DFT results

barium iridium antimonide (BaIrSb₂) (space group R3̄m) / r2SCAN+rVV10 / electrons per atom (filled shells, Ba 5p) 6.0 / band centre from the Fermi level (filled shells, Ba 5p) -13.89 eV / electrons per atom (filled shells, Ir 5d) 8.3 / band centre from the Fermi level (filled shells, Ir 5d) -2.57 eV / electrons per atom (filled shells, Sb 5s) 1.7 / band centre from the Fermi level (filled shells, Sb 5s) -9.67 eV
Ti5MoPt2 (space group I4/mmm) / r2SCAN / electrons per atom (filled shells, Ti 3d) 2.9 / band centre from the Fermi level (filled shells, Ti 3d) -1.72 eV / electrons per atom (filled shells, Mo 4d) 5.5 / band centre from the Fermi level (filled shells, Mo 4d) -1.76 eV / electrons per atom (filled shells, Pt 5d) 8.9 / band centre from the Fermi level (filled shells, Pt 5d) -4.24 eV
BaRh2Ga2 (space group Fddd) / r2SCAN / electrons per atom (filled shells, Ba 5p) 5.9 / band centre from the Fermi level (filled shells, Ba 5p) -13.44 eV / electrons per atom (filled shells, Rh 4d) 8.5 / band centre from the Fermi level (filled shells, Rh 4d) -2.26 eV / electrons per atom (filled shells, Ga 4s) 1.3 / band centre from the Fermi level (filled shells, Ga 4s) -6.47 eV
ordered RhIn₀.₈Ga₀.₂ (space group P4/mmm) / r2SCAN / electrons per atom (filled shells, Ga 4s) 1.0 / band centre from the Fermi level (filled shells, Ga 4s) -7.82 eV / electrons per atom (filled shells, Ga 4p) 2.0 / band centre from the Fermi level (filled shells, Ga 4p) -4.39 eV
C₆H₆CdN₄ (space group P1̄) / r2SCAN+rVV10 / electrons per atom (filled shells, Cd 4d) 9.9 / band centre from the valence band top (filled shells, Cd 4d) -6.76 eV / electrons per atom (filled shells, C 2p) 2.7 / band centre from the valence band top (filled shells, C 2p) -4.23 eV / electrons per atom (filled shells, N 2p) 3.5 / band centre from the valence band top (filled shells, N 2p) -3.64 eV
praseodymium cobalt germanide (Pr₂Co₃Ge₅) (space group Ibam) / r2SCAN / electrons per atom (filled shells, Pr 5d) 2.4 / band centre from the Fermi level (filled shells, Pr 5d) -2.81 eV / electrons per atom (filled shells, Co 3d) 8.0 / band centre from the Fermi level (filled shells, Co 3d) -1.58 eV / electrons per atom (filled shells, Ge 4s) 1.4 / band centre from the Fermi level (filled shells, Ge 4s) -8.77 eV
strontium yttrium cobalt oxide (Sr₃YCo₂O₈) (space group Pm) / r2SCAN+U / electrons per atom (filled shells, Y 4d) 1.2 / band centre from the Fermi level (filled shells, Y 4d) -2.85 eV / electrons per atom (filled shells, Co 3d) 7.0 / band centre from the Fermi level (filled shells, Co 3d) -3.79 eV / electrons per atom (filled shells, O 2p) 5.1 / band centre from the Fermi level (filled shells, O 2p) -2.59 eV
lithium cerium yttrium sulfide (Li₃CeY₂S₆) (space group C2/m) / r2SCAN / electrons per atom (filled shells, Ce 5d) 1.8 / electrons per atom (filled shells, Ce 4f) 1.2 / band centre from the valence band top (filled shells, Ce 4f) -0.33 eV / electrons per atom (filled shells, Y 4d) 1.8 / electrons per atom (filled shells, S 3p) 4.9 / band centre from the valence band top (filled shells, S 3p) -3.43 eV